Simulation summary

Within r²SCAN+rVV10, Ag2GaMgTe4 (No. 82) is found to have a ratio of absorption cross-section to particle volume for a small sphere suspended in water at wavelengths of 400 to 700 nm of 6.3 μm²/μm³ and a ratio of absorption cross-section to particle volume for a small sphere suspended in water at wavelengths of 700 to 1350 nm of 12 μm²/μm³.
Within r2SCAN, Bi2Rh7SnTe2 (No. 12) is found to have a ratio of absorption cross-section to particle volume for a small sphere suspended in water at wavelengths of 400 to 700 nm of 14 μm²/μm³ and a ratio of absorption cross-section to particle volume for a small sphere suspended in water at wavelengths of 700 to 1350 nm of 3.8 μm²/μm³.
Within r2SCAN, ReRh2Ti3 (No. 123) is found to have a ratio of absorption cross-section to particle volume for a small sphere suspended in water at wavelengths of 400 to 700 nm of 9.6 μm²/μm³ and a ratio of absorption cross-section to particle volume for a small sphere suspended in water at wavelengths of 700 to 1350 nm of 4.0 μm²/μm³.
Within r2SCAN, Ga4Ti3Zn2 (No. 12) is found to have a ratio of absorption cross-section to particle volume for a small sphere suspended in water at wavelengths of 400 to 700 nm of 11 μm²/μm³ and a ratio of absorption cross-section to particle volume for a small sphere suspended in water at wavelengths of 700 to 1350 nm of 5.9 μm²/μm³.
Within r2SCAN, GeRhTa (No. 187) is found to have a ratio of absorption cross-section to particle volume for a small sphere suspended in water at wavelengths of 400 to 700 nm of 8.1 μm²/μm³ and a ratio of absorption cross-section to particle volume for a small sphere suspended in water at wavelengths of 700 to 1350 nm of 2.8 μm²/μm³.
Ni2Sn3 (P63/mmc) was studied in r2SCAN, where its ratio of absorption cross-section to particle volume for a small sphere suspended in water at wavelengths of 400 to 700 nm equals 14 μm²/μm³ and its ratio of absorption cross-section to particle volume for a small sphere suspended in water at wavelengths of 700 to 1350 nm equals 4.8 μm²/μm³.
Within r2SCAN, InMg3Pt2 (No. 227) is found to have a ratio of absorption cross-section to particle volume for a small sphere suspended in water at wavelengths of 400 to 700 nm of 17 μm²/μm³ and a ratio of absorption cross-section to particle volume for a small sphere suspended in water at wavelengths of 700 to 1350 nm of 4.3 μm²/μm³.
CuPdZn6 (No. 166) was studied in r2SCAN, where its ratio of absorption cross-section to particle volume for a small sphere suspended in water at wavelengths of 400 to 700 nm equals 16 μm²/μm³ and its ratio of absorption cross-section to particle volume for a small sphere suspended in water at wavelengths of 700 to 1350 nm equals 3.7 μm²/μm³.
Within r2SCAN, Sc2Zn2Zr3 (No. 160) is found to have a ratio of absorption cross-section to particle volume for a small sphere suspended in water at wavelengths of 400 to 700 nm of 13 μm²/μm³ and a ratio of absorption cross-section to particle volume for a small sphere suspended in water at wavelengths of 700 to 1350 nm of 4.0 μm²/μm³.
Within r2SCAN, Ag5PtZn6 (No. 71) is found to have a ratio of absorption cross-section to particle volume for a small sphere suspended in water at wavelengths of 400 to 700 nm of 28 μm²/μm³ and a ratio of absorption cross-section to particle volume for a small sphere suspended in water at wavelengths of 700 to 1350 nm of 0.92 μm²/μm³.
Within r2SCAN, Ba3C4Ir (No. 12) is found to have a ratio of absorption cross-section to particle volume for a small sphere suspended in water at wavelengths of 400 to 700 nm of 17 μm²/μm³ and a ratio of absorption cross-section to particle volume for a small sphere suspended in water at wavelengths of 700 to 1350 nm of 3.9 μm²/μm³.
Within r²SCAN+rVV10, Bi3Ca2La4N2 (No. 139) is found to have a ratio of absorption cross-section to particle volume for a small sphere suspended in water at wavelengths of 400 to 700 nm of 7.6 μm²/μm³ and a ratio of absorption cross-section to particle volume for a small sphere suspended in water at wavelengths of 700 to 1350 nm of 2.8 μm²/μm³.
Cu2Ga3La2 (No. 63) was studied in r2SCAN, where its ratio of absorption cross-section to particle volume for a small sphere suspended in water at wavelengths of 400 to 700 nm equals 16 μm²/μm³ and its ratio of absorption cross-section to particle volume for a small sphere suspended in water at wavelengths of 700 to 1350 nm equals 6.2 μm²/μm³.
Ba2Ge2OSc2 (No. 139) was studied in r²SCAN+rVV10, where its ratio of absorption cross-section to particle volume for a small sphere suspended in water at wavelengths of 400 to 700 nm equals 15 μm²/μm³ and its ratio of absorption cross-section to particle volume for a small sphere suspended in water at wavelengths of 700 to 1350 nm equals 5.1 μm²/μm³.
Within r2SCAN, Hf2In2Ir3 (No. 166) is found to have a ratio of absorption cross-section to particle volume for a small sphere suspended in water at wavelengths of 400 to 700 nm of 13 μm²/μm³ and a ratio of absorption cross-section to particle volume for a small sphere suspended in water at wavelengths of 700 to 1350 nm of 5.4 μm²/μm³.
Within r2SCAN, AgGa4Pt3Y2 (No. 115) is found to have a ratio of absorption cross-section to particle volume for a small sphere suspended in water at wavelengths of 400 to 700 nm of 26 μm²/μm³ and a ratio of absorption cross-section to particle volume for a small sphere suspended in water at wavelengths of 700 to 1350 nm of 4.7 μm²/μm³.
AgAu6Ba2Ga (No. 166) was studied in r2SCAN, where its ratio of absorption cross-section to particle volume for a small sphere suspended in water at wavelengths of 400 to 700 nm equals 27 μm²/μm³ and its ratio of absorption cross-section to particle volume for a small sphere suspended in water at wavelengths of 700 to 1350 nm equals 6.2 μm²/μm³.
Within r2SCAN, Sc3Zr2 (No. 15) is found to have a ratio of absorption cross-section to particle volume for a small sphere suspended in water at wavelengths of 400 to 700 nm of 14 μm²/μm³ and a ratio of absorption cross-section to particle volume for a small sphere suspended in water at wavelengths of 700 to 1350 nm of 5.4 μm²/μm³.
ThCr2Si2-type Co2P2Sr was studied in r2SCAN, where its ratio of absorption cross-section to particle volume for a small sphere suspended in water at wavelengths of 400 to 700 nm equals 25 μm²/μm³ and its ratio of absorption cross-section to particle volume for a small sphere suspended in water at wavelengths of 700 to 1350 nm equals 9.8 μm²/μm³.
Al3BTa5 (No. 193) was studied in r2SCAN, where its ratio of absorption cross-section to particle volume for a small sphere suspended in water at wavelengths of 400 to 700 nm equals 13 μm²/μm³ and its ratio of absorption cross-section to particle volume for a small sphere suspended in water at wavelengths of 700 to 1350 nm equals 4.6 μm²/μm³.
Within r2SCAN, Cu3La2Rh (No. 25) is found to have a ratio of absorption cross-section to particle volume for a small sphere suspended in water at wavelengths of 400 to 700 nm of 17 μm²/μm³ and a ratio of absorption cross-section to particle volume for a small sphere suspended in water at wavelengths of 700 to 1350 nm of 5.6 μm²/μm³.
NiSn2Y (No. 63) was studied in r2SCAN, where its ratio of absorption cross-section to particle volume for a small sphere suspended in water at wavelengths of 400 to 700 nm equals 14 μm²/μm³ and its ratio of absorption cross-section to particle volume for a small sphere suspended in water at wavelengths of 700 to 1350 nm equals 5.9 μm²/μm³.
Within r2SCAN, GaLa2Ni6Si (No. 12) is found to have a ratio of absorption cross-section to particle volume for a small sphere suspended in water at wavelengths of 400 to 700 nm of 20 μm²/μm³ and a ratio of absorption cross-section to particle volume for a small sphere suspended in water at wavelengths of 700 to 1350 nm of 4.2 μm²/μm³.
Within r2SCAN, Zr6NiBi2 (P-62m) is found to have a ratio of absorption cross-section to particle volume for a small sphere suspended in water at wavelengths of 400 to 700 nm of 14 μm²/μm³ and a ratio of absorption cross-section to particle volume for a small sphere suspended in water at wavelengths of 700 to 1350 nm of 4.7 μm²/μm³.
La2RuY (No. 62) was studied in r2SCAN, where its ratio of absorption cross-section to particle volume for a small sphere suspended in water at wavelengths of 400 to 700 nm equals 14 μm²/μm³ and its ratio of absorption cross-section to particle volume for a small sphere suspended in water at wavelengths of 700 to 1350 nm equals 5.0 μm²/μm³.
Within r2SCAN, FeCoRhPt (I-4m2) is found to have a ratio of absorption cross-section to particle volume for a small sphere suspended in water at wavelengths of 400 to 700 nm of 10 μm²/μm³ and a ratio of absorption cross-section to particle volume for a small sphere suspended in water at wavelengths of 700 to 1350 nm of 4.4 μm²/μm³.
Within r2SCAN, ordered Ta0.75Nb0.25 (No. 123) is found to have a ratio of absorption cross-section to particle volume for a small sphere suspended in water at wavelengths of 400 to 700 nm of 18 μm²/μm³ and a ratio of absorption cross-section to particle volume for a small sphere suspended in water at wavelengths of 700 to 1350 nm of 3.9 μm²/μm³.
Within r2SCAN, AgSr4Zn3 (No. 25) is found to have a ratio of absorption cross-section to particle volume for a small sphere suspended in water at wavelengths of 400 to 700 nm of 47 μm²/μm³ and a ratio of absorption cross-section to particle volume for a small sphere suspended in water at wavelengths of 700 to 1350 nm of 5.3 μm²/μm³.
Within r2SCAN, Ag5Ca6Sn (No. 71) is found to have a ratio of absorption cross-section to particle volume for a small sphere suspended in water at wavelengths of 400 to 700 nm of 39 μm²/μm³ and a ratio of absorption cross-section to particle volume for a small sphere suspended in water at wavelengths of 700 to 1350 nm of 5.7 μm²/μm³.
IrMgPtSc (No. 99) was studied in r2SCAN, where its ratio of absorption cross-section to particle volume for a small sphere suspended in water at wavelengths of 400 to 700 nm equals 23 μm²/μm³ and its ratio of absorption cross-section to particle volume for a small sphere suspended in water at wavelengths of 700 to 1350 nm equals 3.0 μm²/μm³.
Within r2SCAN, Fe2NbSn (No. 225) is found to have a ratio of absorption cross-section to particle volume for a small sphere suspended in water at wavelengths of 400 to 700 nm of 10 μm²/μm³ and a ratio of absorption cross-section to particle volume for a small sphere suspended in water at wavelengths of 700 to 1350 nm of 4.3 μm²/μm³.
Within r2SCAN, IrSiV2 (No. 71) is found to have a ratio of absorption cross-section to particle volume for a small sphere suspended in water at wavelengths of 400 to 700 nm of 10 μm²/μm³ and a ratio of absorption cross-section to particle volume for a small sphere suspended in water at wavelengths of 700 to 1350 nm of 3.6 μm²/μm³.